Calculated properties

Compound  Space group  Functional  Remark  Result  lab value
LaNiAl  Pnma  r2SCAN  -  hull distance 29 meV/atom; cohesive energy E_c 4.56 eV/atom; total DOS at the Fermi energy 0.30 per eV per atom; bare electronic specific heat coefficient γ 2.10 mJ/(mol K²); ρ_calc 6.24 g cm⁻³  LaNiAl (phase not stated): Sommerfeld coefficient = 1.899 mJ/(mol K²) (heat capacity)
Ac3V2N6  I4/mmm  r2SCAN  -  hull distance 0.0 meV/atom; cohesive energy E_c 5.84 eV/atom; total DOS at the Fermi energy 0.23 per eV per atom; bare electronic specific heat coefficient γ 5.9 mJ/(mol K²); ρ_calc 8.75 g cm⁻³; formation energy with SOC -1.416 eV/atom  -
Sc6NiSe2  P-62m  r2SCAN  -  hull distance 75 meV/atom; cohesive energy E_c 4.63 eV/atom; total DOS at the Fermi energy 1.02 per eV per atom; bare electronic specific heat coefficient γ 21.69 mJ/(mol K²); ρ_calc 4.58 g cm⁻³  -
ScMg4Zn7  P3m1  r2SCAN  -  hull distance 23 meV/atom; cohesive energy E_c 1.95 eV/atom; total DOS at the Fermi energy 0.36 per eV per atom; bare electronic specific heat coefficient γ 10.3 mJ/(mol K²); ρ_calc 4.91 g cm⁻³  -
MgPd2Al5  Immm  r2SCAN  -  hull distance 71 meV/atom; cohesive energy E_c 3.94 eV/atom; total DOS at the Fermi energy 0.36 per eV per atom; bare electronic specific heat coefficient γ 6.88 mJ/(mol K²); ρ_calc 4.52 g cm⁻³  -
U2SnN2  I4/mmm  r2SCAN  -  hull distance 0.0 meV/atom; cohesive energy E_c 6.07 eV/atom; total DOS at the Fermi energy 0.90 per eV per atom; bare electronic specific heat coefficient γ 10.55 mJ/(mol K²); ρ_calc 10.7 g cm⁻³; formation energy with SOC -1.374 eV/atom  -
Ti8WBi2  C2/m  r2SCAN  -  hull distance 98 meV/atom; cohesive energy E_c 4.60 eV/atom; total DOS at the Fermi energy 0.49 per eV per atom; bare electronic specific heat coefficient γ 12.8 mJ/(mol K²); ρ_calc 7.93 g cm⁻³; formation energy with SOC -0.021 eV/atom  -
Hf2CoIr  P4/mmm  r2SCAN  -  hull distance 29 meV/atom; cohesive energy E_c 6.86 eV/atom; total DOS at the Fermi energy 0.48 per eV per atom; bare electronic specific heat coefficient γ 4.48 mJ/(mol K²); ρ_calc 15.11 g cm⁻³; formation energy with SOC -0.719 eV/atom  -
Cs2KMn(CN)6  P21/c  r2SCAN  -  vib. entropy (50 K) 91 J/(mol K); vib. entropy (100 K) 195 J/(mol K); vib. entropy (200 K) 352 J/(mol K); vib. entropy (298 K) 467 J/(mol K); vib. entropy (600 K) 696 J/(mol K); vib. entropy (1000 K) 878 J/(mol K)  -
Ti6GaSb  Pm-3  PBEsol+DMFT at 600 K with a fixed double counting  -  share of the density of states projected onto magnetic ions at the poorer gap edge in dynamical mean-field theory (0 if there is no gap or a wide band sets it) 0.00 %; electronic heat capacity coefficient by DMFT 36.32 mJ/(mol K²)  -
ordered Sn0.5Si0.5O2  Cmmm  PET-OMAD-S (machine-learned potential)  -  lowest zone-center optical phonon frequency (negative if imaginary) 141.3 cm^-1; α_V/3 (300 K) 4.394 10⁻⁶/K; heat-capacity-weighted average of the mode Grüneisen parameters at 300 K 1.090; constant-pressure heat capacity at 300 K 51.33 J/(mol K); entropy (298.15 K) 42.72 J/(mol K)  -
BaInGe2  Pnma  r2SCAN  -  hull distance 110 meV/atom; cohesive energy E_c 3.45 eV/atom; total DOS at the Fermi energy 0.42 per eV per atom; bare electronic specific heat coefficient γ 3.96 mJ/(mol K²); ρ_calc 5.85 g cm⁻³  -
Ba5TeS4  C2/m  r2SCAN+rVV10  -  vib. entropy (50 K) 63 J/(mol K); vib. entropy (100 K) 170 J/(mol K); vib. entropy (200 K) 319 J/(mol K); vib. entropy (298 K) 414 J/(mol K); vib. entropy (600 K) 585 J/(mol K); vib. entropy (1000 K) 712 J/(mol K)  -
amorphous Ge37Sb24S39 (at.%)  -  r2SCAN+rVV10  a learned potential made the glass  phonon contribution to the entropy at 300 K 4.33 k_B per atom; E_ZPE 32.5 meV/atom  -
AgCuGa2Te2S2  C2  r2SCAN+rVV10, harmonic  -  ratio of upper to lower edge energy of the lowest-energy phonon gap with the r2SCAN meta-GGA (taken as 1 if gapless) 1.06; phonon zero-point energy computed with the r2SCAN functional 29.5 meV/atom; harmonic vibrational entropy at 298 K from r2SCAN 300.8 J/(mol K)  -
Y3Ir8B6  Fmmm  r2SCAN  -  hull distance 0.0 meV/atom; cohesive energy E_c 7.08 eV/atom; total DOS at the Fermi energy 0.16 per eV per atom; bare electronic specific heat coefficient γ 6.5 mJ/(mol K²); ρ_calc 13.46 g cm⁻³; formation energy with SOC -0.795 eV/atom  -
Ba3Mg2In2  Pbcm  r2SCAN  -  hull distance 35 meV/atom; cohesive energy E_c 2.41 eV/atom; total DOS at the Fermi energy 0.38 per eV per atom; bare electronic specific heat coefficient γ 6.30 mJ/(mol K²); ρ_calc 4.36 g cm⁻³  -
RhNiAl2  Fm-3m  r2SCAN  -  lowest zone-center optical phonon frequency (negative if imaginary) 174.9 cm^-1; α_V/3 (300 K) 9.951 10⁻⁶/K; heat-capacity-weighted average of the mode Grüneisen parameters at 300 K 1.925; constant-pressure heat capacity at 300 K 92.28 J/(mol K); entropy (298.15 K) 106.24 J/(mol K)  -
Lu3Ru2Ge3  Cmcm  r2SCAN  -  hull distance 0.0 meV/atom; cohesive energy E_c 5.48 eV/atom; total DOS at the Fermi energy 0.33 per eV per atom; bare electronic specific heat coefficient γ 6.16 mJ/(mol K²); ρ_calc 10.35 g cm⁻³  -
Fe5Pd  P4/nmm  PET-OMat, harmonic, on a structure that the potential relaxed and DFT didn't  -  upper edge divided by lower edge of the lowest-frequency gap in the phonon spectrum computed with a machine-learning force field (1 without a gap) 1; vibrational zero-point energy calculated with a machine learning force field 37.2 meV/atom; vibrational entropy at 298 K by a learned potential 170.4 J/(mol K)  -
scheelite-type HoVO4  -  r2SCAN  -  vib. entropy (50 K) 6.6 J/(mol K); vib. entropy (100 K) 27.6 J/(mol K); vib. entropy (200 K) 73.8 J/(mol K); vib. entropy (298 K) 114.0 J/(mol K); vib. entropy (600 K) 201.0 J/(mol K); vib. entropy (1000 K) 273.0 J/(mol K)  -
ordered GaP0.25As0.75  P-4m2  PBEsol  -  lowest zone-center optical phonon frequency (negative if imaginary) 67.83 cm^-1; α_V/3 (300 K) 5.959 10⁻⁶/K; heat-capacity-weighted average of the mode Grüneisen parameters at 300 K 0.755; constant-pressure heat capacity at 300 K 46.04 J/(mol K); entropy (298.15 K) 62.62 J/(mol K)  -
K2BaPb4  C2/c  r2SCAN  -  hull distance 17 meV/atom; cohesive energy E_c 2.61 eV/atom; total DOS at the Fermi energy 0.08 per eV per atom; bare electronic specific heat coefficient γ 1.33 mJ/(mol K²); ρ_calc 6.49 g cm⁻³; formation energy with SOC -0.507 eV/atom  -
Co4Fe3Pd  P-6m2  PBEsol+DMFT  -  Sommerfeld coefficient γ 131.52 mJ/(mol K²)  -